ZnBeSi2As4 in #82 by r2SCAN meta-GGA -> largest shear thickness coupling k2 0.3 %, largest clamped film e31f 0.15 C/m², largest harvesting figure 0.2 GPa
TiMnRuSb in F-43m by r2SCAN meta-GGA -> largest shear thickness coupling k2 0.1 %, largest clamped film e31f 0.24 C/m², largest harvesting figure 0.11 GPa
ZnFeO(PO4) in Cc by r2SCAN+U and HSE06 -> largest shear thickness coupling k2 9.7 %, largest clamped film e31f 1.24 C/m², largest harvesting figure 10.8 GPa
Ce(HCO2)3 in #160 by r2SCAN+U and HSE06 -> largest shear thickness coupling k2 4.3 %, largest clamped film e31f 0.38 C/m², largest harvesting figure 2.0 GPa
AlSiP in P3m1 by r2SCAN meta-GGA -> largest shear thickness coupling k2 0.0 %, largest clamped film e31f 0.03 C/m², largest harvesting figure 0.01 GPa
FeNi2BiO6 in #146 by r2SCAN+U and HSE06 -> largest shear thickness coupling k2 3.0 %, largest clamped film e31f 0.69 C/m², largest harvesting figure 3.6 GPa
MnFeP2O8 in #26 by r2SCAN+U and HSE06 -> largest shear thickness coupling k2 2.2 %, largest clamped film e31f 0.29 C/m², largest harvesting figure 0.83 GPa
Zn2TeSe in #122 by r2SCAN+rVV10 and r2SCAN -> largest shear thickness coupling k2 0.0 %, largest clamped film e31f 0.02 C/m², largest harvesting figure 0 GPa
NaEuAsS4 in Ama2 by PBEsol+U -> largest shear thickness coupling k2 11.7 %, largest clamped film e31f 0.62 C/m², largest harvesting figure 4.0 GPa
Sn2PdFeTa2 in #122 by r2SCAN meta-GGA -> largest shear thickness coupling k2 6.4 %, largest clamped film e31f 1.59 C/m², largest harvesting figure 8.3 GPa
VP2O7 in Fdd2 by r2SCAN+U and HSE06 -> largest shear thickness coupling k2 6.2 %, largest clamped film e31f 0.23 C/m², largest harvesting figure 1.2 GPa
Gd3MgAlS7 in P63 by r2SCAN and HSE06 -> largest shear thickness coupling k2 3.9 %, largest clamped film e31f 0.48 C/m², largest harvesting figure 1.7 GPa
C12H6N2O4Pb in #31 by r2SCAN+rVV10 and r2SCAN -> largest shear thickness coupling k2 2.2 %, largest clamped film e31f 0.44 C/m², largest harvesting figure 3.4 GPa
hexagonal CrSi2 by r2SCAN meta-GGA -> largest shear thickness coupling k2 0.0 %, largest clamped film e31f 0.26 C/m², largest harvesting figure 0.1 GPa
MgBa2P2 in #36 by r2SCAN+rVV10 and r2SCAN -> largest shear thickness coupling k2 4.8 %, largest clamped film e31f 0.52 C/m², largest harvesting figure 1.9 GPa
V3NiO8 in #1 by r2SCAN+U and HSE06 -> largest shear thickness coupling k2 1.9 %, largest clamped film e31f 0.77 C/m², largest harvesting figure 3.9 GPa
half-Heusler BiNiTm by r2SCAN meta-GGA -> largest shear thickness coupling k2 0.4 %, largest clamped film e31f 0.24 C/m², largest harvesting figure 0.29 GPa
Zn4Se3S in #160 by r2SCAN meta-GGA -> largest shear thickness coupling k2 0.0 %, largest clamped film e31f 0.03 C/m², largest harvesting figure 0 GPa
VAg3Se2S2 in #35 by r2SCAN+rVV10 and r2SCAN -> largest shear thickness coupling k2 2.8 %, largest clamped film e31f 0.15 C/m², largest harvesting figure 0.39 GPa
SnMgP2 in #122 by r2SCAN meta-GGA -> largest shear thickness coupling k2 0.4 %, largest clamped film e31f 0.12 C/m², largest harvesting figure 0.2 GPa
IrBaSbO6 in #149 by r2SCAN and HSE06 -> largest shear thickness coupling k2 0.6 %, largest clamped film e31f 0.24 C/m², largest harvesting figure 0.53 GPa
Sr4SbPO in I4mm by r2SCAN+rVV10 and r2SCAN -> largest shear thickness coupling k2 1.9 %, largest clamped film e31f 0.28 C/m², largest harvesting figure 0.62 GPa